At the r²SCAN level, Re2Al in I4/mmm shows a crystallographic density D$_x$ of 15.57 g/cm³, an energy relative to competing phases of -67 meV/atom, a cohesive energy of 6.53 eV atom⁻¹ and a density of states at the Fermi energy of 0.46 per eV per atom.
According to r²SCAN, BaZnSn in P6$_3$/mmc has a crystallographic density D$_x$ of 5.61 g/cm³, an energy relative to competing phases of -27 meV/atom, a cohesive energy of 2.89 eV atom⁻¹ and a density of states at the Fermi energy of 0.16 per eV per atom.
According to r²SCAN, Sc3RuIn2 in P-3m1 (no spin) has a crystallographic density D$_x$ of 6.44 g/cm³, a cohesive energy of 4.40 eV atom⁻¹ and a density of states at the Fermi energy of 0.49 per eV per atom.
At the GGA-PBEsol level, RaHfF$_6$ in Fm$\bar{3}$m shows a crystallographic density D$_x$ of 4.26 g/cm³.
According to r²SCAN+D3, Bi$_2$TeS$_2$ in R$\bar{3}$m has a crystallographic density D$_x$ of 7.00 g/cm³ and an energy relative to competing phases of 88 meV/atom.
According to r²SCAN, HgCd$_2$O$_3$ in C2/m has a crystallographic density D$_x$ of 9.22 g/cm³, an energy relative to competing phases of 29 meV/atom and a cohesive energy of 2.81 eV atom⁻¹.
According to r²SCAN, La$_2$O$_3$ in Pnma has a crystallographic density D$_x$ of 6.79 g/cm³, an energy relative to competing phases of 102 meV/atom and a cohesive energy of 6.86 eV atom⁻¹. In experiments on La2O3 (P-3m1), the cohesive energy is 7.0141 eV per atom (0 K). In experiments on La2O3 (hexagonal, P-3m1), the density is 6.51 g/cm³ (X-ray).
According to r²SCAN+rVV10, AlFr3Cl6 in Pbcm has a crystallographic density D$_x$ of 4.63 g/cm³ and an energy relative to competing phases of 14 meV/atom.
According to r²SCAN, La$_2$YbPd$_2$ in Cmmm has a crystallographic density D$_x$ of 7.80 g/cm³, an energy relative to competing phases of 37 meV/atom, a cohesive energy of 4.29 eV atom⁻¹ and a density of states at the Fermi energy of 0.85 per eV per atom.
At the r²SCAN+rVV10 level, Ba$_2$Bi$_4$GeS$_{10}$ in P4$_2$/mbc shows a crystallographic density D$_x$ of 5.69 g/cm³, an energy relative to competing phases of 19 meV/atom and a cohesive energy of 3.87 eV atom⁻¹.
According to r²SCAN, AuGa$_3$ in P4/nmm has a crystallographic density D$_x$ of 8.81 g/cm³, an energy relative to competing phases of 62 meV/atom, a cohesive energy of 3.09 eV atom⁻¹ and a density of states at the Fermi energy of 0.30 per eV per atom.
At the r²SCAN level, Pd3Pb in Pm-3m shows a crystallographic density D$_x$ of 12.95 g/cm³, an energy relative to competing phases of -66 meV/atom, a cohesive energy of 4.10 eV atom⁻¹ and a density of states at the Fermi energy of 0.17 per eV per atom. When it is measured, the density is 13.32 g/cm³ (zvyagintsevite).
According to r²SCAN, Li$_2$Mn$_2$(SO$_4$)$_3$ in Fmm2 has a crystallographic density D$_x$ of 3.15 g/cm³, an energy relative to competing phases of 19 meV/atom and a cohesive energy of 4.59 eV atom⁻¹.
At the r²SCAN level, Nb$_9$B$_2$C$_7$ in Cmmm shows a crystallographic density D$_x$ of 7.65 g/cm³, an energy relative to competing phases of 15 meV/atom, a cohesive energy of 7.56 eV atom⁻¹ and a density of states at the Fermi energy of 0.27 per eV per atom.
At the r²SCAN level, Lu2AgF7 in Cmc21 shows a crystallographic density D$_x$ of 6.77 g/cm³, an energy relative to competing phases of 50 meV/atom and a cohesive energy of 5.47 eV atom⁻¹.
At the r²SCAN level, LuCr$_2$Ge$_2$ in I4/mmm shows a crystallographic density D$_x$ of 8.08 g/cm³, an energy relative to competing phases of -31 meV/atom, a cohesive energy of 4.26 eV atom⁻¹ and a density of states at the Fermi energy of 0.42 per eV per atom.
At the r²SCAN+U level, MnSe$_2$O$_7$ in R$\bar{3}$ shows a crystallographic density D$_x$ of 3.28 g/cm³.
At the GGA-PBE level, VCoB8 in P2/m shows a crystallographic density D$_x$ of 4.36 g/cm³, an energy relative to competing phases of 88 meV/atom, a cohesive energy of 6.26 eV atom⁻¹ and a density of states at the Fermi energy of 0.29 per eV per atom.
At the vdW-DF3-opt2 level, CsAs$_4$O$_6$Cl in P6/mmm shows a crystallographic density D$_x$ of 4.09 g/cm³ and an energy relative to competing phases of -22 meV/atom.
At the r²SCAN level, K$_2$CO$_3$ in C2/c shows a crystallographic density D$_x$ of 1.90 g/cm³, an energy relative to competing phases of 82 meV/atom and a cohesive energy of 4.80 eV atom⁻¹. Measurements on K2CO3 (monoclinic, P21/c) find a density of 2.428 g/cm³ (292 K).
According to r²SCAN, KLaO$_2$ in Fd$\bar{3}$m has a crystallographic density D$_x$ of 4.74 g/cm³, an energy relative to competing phases of 9 meV/atom and a cohesive energy of 5.47 eV atom⁻¹. In experiments on KLaO2 (α-NaFeO2 type, R-3m), the density is 4.68 g/cm³ (powder, directly measured, not X-ray density).
According to r²SCAN, HfIrSn in P-62m has a crystallographic density D$_x$ of 14.28 g/cm³, a cohesive energy of 6.33 eV atom⁻¹ and a density of states at the Fermi energy of 0.17 per eV per atom.
According to r²SCAN, ordered Mo$_{0.5}$W$_{0.5}$C in R$\bar{3}$m has a crystallographic density D$_x$ of 12.10 g/cm³, an average nearest-neighbor distance ⟨d$_{NN}$⟩ of 2.179 angstrom, a lattice parameter a of 3.092 angstrom, a c-axis lattice parameter of 15.11 angstrom and an average nearest-neighbor distance at the 6-coordinate W site of 2.173 angstrom.
At the GGA-PBEsol level, Nb$_2$Hf$_2$C$_3$ in I4/mmm shows a crystallographic density D$_x$ of 10.50 g/cm³, an average nearest-neighbor distance ⟨d$_{NN}$⟩ of 2.204 angstrom, a lattice parameter a of 4.534 angstrom, a c-axis lattice parameter of 8.905 angstrom and an average nearest-neighbor distance at the 5-coordinate Hf site of 2.249 angstrom.